| compound | space group | functional | result |
|---|---|---|---|
| hafnium nitride (Hf3N4) | I-43d | r2SCAN+rVV10 | unit-cell volume (28 atoms) 424.8 Å³; volume per atom 15.17 Å³ |
| lithium barium aluminum nitride (LiBaAl3N4) | P4_2/m | r2SCAN+rVV10 | cell volume 431.3 Å³; number of atoms in the cell 36 |
| AgHg2F6 | P42/mnm | r2SCAN | unit-cell volume 285.8 Å³; number of formula units Z 2; volume per atom 15.88 Å³ |
| Ga7AlSi8O28 | P1 | r2SCAN | cell volume (44 atoms) 478.7 Å³ |
| barium silver sulfide (BaAg2S2) | I4/mmm | LDA | unit-cell volume (Z = 2) 209.6 Å³ |
| Ge2In2STe4 | Cm | PBEsol | cell volume V (Z = 2) 490.1 Å³ |
| ordered Ge0.5Si0.5O2 | P2_1/c | r2SCAN+D3(BJ)-ATM | volume of the conventional unit cell 101.8 Å³; number of atoms in the cell 12 |
| 2H-AlP | - | AM05 | unit cell volume 81.82 Å³; number of formula units Z 2 |
| ThWB4 | Cmmm | r2SCAN | unit cell volume (24 atoms) 272.9 Å³ |
| intermetallic HfRhCuAl | F-43m | PBEsol | unit cell volume (16 atoms) 241.0 Å³ |
| lanthanum gadolinium oxide (La6Gd2O11) | P-3m1 | r2SCAN | unit cell volume 327.0 Å³; number of formula units Z 1 |
| intermetallic Ca2ZnGa | Fm-3m | r2SCAN | cell volume V (Z = 4) 388.5 Å³; volume per atom 24.28 Å³ |